First-principles data

At the r²SCAN level, Tm2Ru2O7 (Fd-3m) (temperature: 600 K) shows a 100 × F_cubic/F_harmonic at classical thermal displacements of 19, a percentage share of four-phonon interactions in the scattering of heat-conducting phonons of 13 and a Wigner coherence term as a percentage of total κL of 25.

According to r2SCAN+rVV10, TaOBrCl2 (C2/m) has a mean Bader basin volume V_Bader of Ta of 10.6 Å^3, a mean Bader basin volume V_Bader of O of 14.4 Å^3, a mean Bader basin volume V_Bader of Br of 35.8 Å^3 and a mean Bader basin volume V_Bader of Cl of 29.0 Å^3.

According to r²SCAN, Zn4SbPN6 (Cm) has a softest optical mode frequency at q = 0 (negative if unstable) of 118.4 cm^-1.

According to DFT-LDA, LiCaBN2 (I-4m2) has an elastic constant C33 of 96.19 GPa, an elastic constant C44 of 4.35 GPa, a Poisson's ratio (Hill) of 0.433, a longitudinal sound speed in the polycrystalline material of 6.723 km s⁻¹, a polycrystalline transverse sound velocity of 2.303 km s⁻¹ and a Debye temperature from elastic wave velocities of 312.2 K.